[r2SCAN meta-GGA] TaNi6In in P4/mmm: permittivity at 633 nm (ε1) = -12, permittivity at 633 nm (ε2) = 30